First-principles data

Crystal  Symmetry  System  Functional  Result
Cd2GeP4  #62  at 300 K  r2SCAN  size of cubic forces relative to harmonic forces in per cent for classical thermal motion 17; percent 4-phonon contribution to τ⁻¹ of heat-carrying phonons 9; percentage of κ_lat carried by phonon coherences 3
Ba2TiS4 (barium titanium sulfide)  #62  at 300 K  r2SCAN+rVV10  size of cubic forces relative to harmonic forces in per cent for classical thermal motion 18; percent 4-phonon contribution to τ⁻¹ of heat-carrying phonons 17; percentage of κ_lat carried by phonon coherences 43
Mg3Si9B36C  #160  at 600 K  r2SCAN  size of cubic forces relative to harmonic forces in per cent for classical thermal motion 18
NaTlAc2Te4 (sodium thallium actinium telluride)  #10  at 300 K  r2SCAN+rVV10  size of cubic forces relative to harmonic forces in per cent for classical thermal motion 22; percent 4-phonon contribution to τ⁻¹ of heat-carrying phonons 14; percentage of κ_lat carried by phonon coherences 10
SrNiPuO6 (strontium nickel plutonium oxide)  #15  at 300 K  r2SCAN+U  size of cubic forces relative to harmonic forces in per cent for classical thermal motion 15; percent 4-phonon contribution to τ⁻¹ of heat-carrying phonons 5; percentage of κ_lat carried by phonon coherences 5
TiMgTeO6  #163  at 300 K  r2SCAN  size of cubic forces relative to harmonic forces in per cent for classical thermal motion 13; percent 4-phonon contribution to τ⁻¹ of heat-carrying phonons 6; percentage of κ_lat carried by phonon coherences 6
cobalt metastannate  #148  at 600 K  r2SCAN+U  size of cubic forces relative to harmonic forces in per cent for classical thermal motion 20; percent 4-phonon contribution to τ⁻¹ of heat-carrying phonons 10; percentage of κ_lat carried by phonon coherences 9
Ga4CdSb4Se  #160  at 300 K  r2SCAN+rVV10  size of cubic forces relative to harmonic forces in per cent for classical thermal motion 18; percent 4-phonon contribution to τ⁻¹ of heat-carrying phonons 19; percentage of κ_lat carried by phonon coherences 1
Rb2Sn(IO3)6  R-3  at 600 K  r2SCAN  size of cubic forces relative to harmonic forces in per cent for classical thermal motion 23; percent 4-phonon contribution to τ⁻¹ of heat-carrying phonons 21; percentage of κ_lat carried by phonon coherences 52
Cr2TeO6  P42/mnm  at 300 K  r2SCAN+U  size of cubic forces relative to harmonic forces in per cent for classical thermal motion 13; percent 4-phonon contribution to τ⁻¹ of heat-carrying phonons 3; percentage of κ_lat carried by phonon coherences 1
SnGeO3  #148  at 600 K  r2SCAN+rVV10  size of cubic forces relative to harmonic forces in per cent for classical thermal motion 19; percent 4-phonon contribution to τ⁻¹ of heat-carrying phonons 5; percentage of κ_lat carried by phonon coherences 4
Dy3NiGaSe7 (dysprosium nickel gallium selenide)  #173  at 300 K  r2SCAN  size of cubic forces relative to harmonic forces in per cent for classical thermal motion 18; percent 4-phonon contribution to τ⁻¹ of heat-carrying phonons 6; percentage of κ_lat carried by phonon coherences 18
A-type yttrium(III) oxide  -  at 600 K  r2SCAN  size of cubic forces relative to harmonic forces in per cent for classical thermal motion 20; percent 4-phonon contribution to τ⁻¹ of heat-carrying phonons 22; percentage of κ_lat carried by phonon coherences 18
SrCaMgP2 (strontium calcium magnesium phosphide)  #36  at 300 K  r2SCAN+rVV10  size of cubic forces relative to harmonic forces in per cent for classical thermal motion 17; percent 4-phonon contribution to τ⁻¹ of heat-carrying phonons 5; percentage of κ_lat carried by phonon coherences 4
TiSn2O4 (titanium tin oxide)  #135  at 300 K  r2SCAN  size of cubic forces relative to harmonic forces in per cent for classical thermal motion 17; percent 4-phonon contribution to τ⁻¹ of heat-carrying phonons 14; percentage of κ_lat carried by phonon coherences 17
NaMnCrF6 (sodium manganese chromium fluoride)  #150  at 600 K  r2SCAN+U  size of cubic forces relative to harmonic forces in per cent for classical thermal motion 28; percent 4-phonon contribution to τ⁻¹ of heat-carrying phonons 18; percentage of κ_lat carried by phonon coherences 47